{"compound": "Sr3FeSb2O9", "space_group": "C2/m", "method": "r²SCAN+U", "N_4d(E_F) of Sr in states/(eV·Sr atom)": 0.002, "N_3d(E_F) of Fe in states/(eV·Fe atom)": 0.70, "N_5s(E_F) of Sb in states/(eV·Sb atom)": 0.006, "N_5p(E_F) of Sb in states/(eV·Sb atom)": 0.002, "N_2p(E_F) of O in states/(eV·O atom)": 0.012}
{"compound": "AgPtIr2Mo4", "space_group": "Pmm2", "method": "SevenNet-0 (machine-learned potential)", "formation energy [eV per atom]": -0.2}
{"compound": "LaSrAsSe", "space_group": "R3m", "system": "antisite selenium on the arsenic sublattice, in the growth environment that most promotes this defect", "method": "r²SCAN+rVV10 with HSE06 band edges", "E_f(q = +1, E_F = E_VBM) [eV]": -1.12, "E_f(q = 0, E_F = E_VBM) [eV]": 0.23}
{"compound": "PdRuZr2Sb2", "space_group": "I-42d", "method": "r2SCAN meta-GGA", "remark": "signs depend on the cell's orientation", "piezoelectric constant d14 [pC/N]": 5.2, "piezoelectric constant d36 [pC/N]": 7.3}
{"compound": "Ag3Pt", "space_group": "Pm-3m", "system": "at 4 GPa", "method": "DFT-LDA", "lowest q = 0 optical phonon frequency ν_opt (minus sign if imaginary) [cm^-1]": 127.6}
{"compound": "joséite-B (Bi4Te2S)", "method": "DFT-LDA", "formation energy [eV per atom]": -0.2}
{"compound": "Mn3Cu2As3", "space_group": "I4/mmm", "method": "r2SCAN meta-GGA", "largest local moment [μ_B]": 4.14, "J_s [T]": 0.40, "magnitude of the spin polarisation of the Fermi-level density of states [%]": 23, "energy gain of the FM state over the most stable alternative spin configuration [meV per magnetic atom]": -92}
{"compound": "Li2CdSiO4", "space_group": "Pmn21", "method": "r²SCAN shifted to the HSE06 gap", "n_a(589 nm)": 1.74, "refractive index for 589 nm light polarised parallel to the b-axis": 1.71, "real part of the refractive index for E ∥ c at 589 nm": 1.74}
{"compound": "BaP2", "space_group": "P21/c", "method": "r²SCAN+rVV10", "smallest phosphorus–phosphorus separation d_min [Å]": 2.20, "nearest-neighbour bond length d(Ba–P) [Å]": 3.24}
{"compound": "1L-YOI/1L-GeI2", "method": "HSE06 with r²SCAN's spin-orbit shift", "calculated bandgap of GeI2 [eV]": 2.66, "calculated bandgap of YOI [eV]": 4.44}
{"compound": "DyBa2SbO6", "space_group": "Fm-3m", "system": "vacancy on the dysprosium sublattice", "method": "r²SCAN with HSE06 band edges", "remark": "further charges may be stable; 4f levels left out", "(1+/2−) transition level above the valence band [eV]": 1.21, "(1+/2−) transition level below the conduction band [eV]": 4.43, "(2−/3−) triple acceptor level above the valence band [eV]": 1.27, "(2−/3−) triple acceptor level below the conduction band [eV]": 4.36}
{"compound": "CrPdO2", "space_group": "R-3m", "method": "r²SCANh", "c33 [GPa]": 576, "c44 [GPa]": 49.6, "c66 [GPa]": 83.2}
{"compound": "a-HfO2 with a crystalline WZrC2 overlayer, with 7 O/nm² at the interface", "method": "r2SCAN meta-GGA", "remark": "a learned potential made the glass", "electrode work function (WF) after interface cleavage [eV]": 5.073}
{"compound": "CuAg2LiBr4", "space_group": "Pmn21", "method": "HSE06 hybrid DFT", "calculated E_g (direct) [eV]": 2.74, "calculated energy gap including spin-orbit interaction [eV]": 2.72}
{"compound": "Ca3ScSe4", "space_group": "Cmmm", "method": "r2SCAN meta-GGA", "V_zz(Sc) [×10²¹ V/m²]": -0.35, "Sc quadrupolar asymmetry parameter η_Q": 0.75, "magnitude of the Sc quadrupole coupling constant [MHz]": 1.84, "highest Sc NQR frequency [MHz]": 0.370}
{"compound": "MoMg3N4", "space_group": "Pmn21", "system": "600 K", "method": "r2SCAN meta-GGA", "κ_L ∥ a (within one 100 nm grain) [W/(m·K)]": 11, "κ_L along b in a single 100 nm grain [W/(m·K)]": 8.2, "intragranular κ_lat along the c axis (grain size 100 nm) [W/(m·K)]": 13}
{"compound": "FeAcTeO6", "space_group": "P-31c", "method": "r²SCAN+U shifted to the HSE06 gap", "E_onset (direct absorption, α = 1/μm) [eV]": 3.83, "calculated blueshift of the absorption onset from the bandgap [eV]": 0.09, "E_onset (direct absorption, α = 10/μm) [eV]": 4.85, "optical absorption coefficient for vertical transitions at a wavelength of 589 nm [per μm]": 0.00, "limiting efficiency of a 0.5-micrometre-thick solar cell based on the direct absorption spectrum [%]": 0.1}
{"compound": "MnSb3P6O24", "space_group": "P1", "method": "r²SCAN+U", "single-crystal elastic constant C44 [GPa]": 50.1, "single-crystal elastic constant C55 [GPa]": 34.9, "single-crystal elastic constant C66 [GPa]": 41.3, "single-crystal elastic constant C14 [GPa]": 15.4, "single-crystal elastic constant C15 [GPa]": 6.3, "single-crystal elastic constant C16 [GPa]": 8.6}
{"compound": "tetragonal TiSrO3", "system": "Ge(i) diffusion, +4 charge state", "method": "CCSD(T) embedded in RPA+", "remark": "r2SCAN's value in the smaller cell, where this and the later corrections are taken, differs from the larger cell's by 0.22 eV; this method missed its lab check", "energy barrier for migration in three dimensions [eV]": 0.73}
{"compound": "Sn2Cd2SbAs3(100) surface", "space_group": "C2", "system": "CdSn-terminated, with 2 As beneath", "method": "r²SCAN+rVV10", "E_vac − E_F [eV]": 4.2}
{"compound": "half-Heusler AgMgSb", "method": "r2SCAN meta-GGA", "a [Å]": 6.506, "crystallographic density D_x [g/cm³]": 6.126, "average nearest-neighbor distance ⟨d_NN⟩ [Å]": 2.817, "avg. distance from Ag to its 8 NNs [Å]": 2.817}
{"compound": "CoAgSrF6", "space_group": "P42nm", "method": "r²SCAN+U", "hull distance [meV/atom]": 59, "crystallographic density D_x [g/cm³]": 4.38}
{"compound": "RhNi2Si4", "space_group": "R-3m", "method": "r2SCAN meta-GGA", "atomic volume [Å³ per atom]": 13}
{"compound": "Zn3CdS3Se", "space_group": "R3m", "method": "Stillinger-Weber (force field)", "lowest q = 0 optical phonon frequency ν_opt (minus sign if imaginary) [cm^-1]": 124.8}
{"compound": "AlGa4Sb5", "space_group": "Imm2", "method": "r2SCAN meta-GGA", "lowest q = 0 optical phonon frequency ν_opt (minus sign if imaginary) [cm^-1]": 50.06, "average κ_L at room temperature [W/(m·K)]": 34.09, "isotropic average of the lattice thermal conductivity tensor at room temperature in the absence of isotopic disorder [W/(m·K)]": 34.75}
{"compound": "MnS6F2", "space_group": "C2/m", "system": "spins alternating (010) planes", "method": "rev-vdW-DF2", "net spin moment [Bohr magnetons per atom]": 0.0}
{"compound": "Ag4S3", "space_group": "I41/amd", "method": "r2SCAN meta-GGA", "electronic DOS in a window of about ±0.4 eV centered on the Fermi energy [states/eV per atom]": 0.386}
{"compound": "NpBa2CsO5", "space_group": "Immm", "method": "HSE06 hybrid DFT", "calculated VBM–CBM gap [eV]": 3.0}
{"compound": "B2NP", "space_group": "P-4m2", "system": "+2.4% biaxial strain in the (001) plane, other dimensions held", "method": "GFN1-xTB (tight binding)", "electron effective mass [m_e]": 0.99}
{"compound": "PdCs2H4(201) surface", "space_group": "P42/mnm", "system": "H-terminated, with a half-occupied layer of Cs, H and Pd beneath, from the bulk band edges", "method": "HSE06 hybrid DFT", "E_vac − E_VBM [eV]": 5.1}
{"compound": "C16 Zr2Ni", "space_group": "I4/mcm", "method": "r2SCAN meta-GGA", "Drude plasma frequency in the a direction [eV]": 3.3, "c-axis plasma frequency [eV]": 2.6}
{"compound": "Mo2GaN", "space_group": "P63/mmc", "method": "a learned potential, on a structure that the potential relaxed and DFT didn't", "equilibrium volume V_0 from ML force field relaxation only (no DFT relaxation) [Å³ per atom]": 12.65, "formation energy from a machine-learning potential on its own relaxed structure without DFT relaxation [eV per atom]": -0.221, "machine-learned force field energy above the hull of competing phases (MLFF-optimised geometry, not optimised by DFT) [meV/atom]": 155}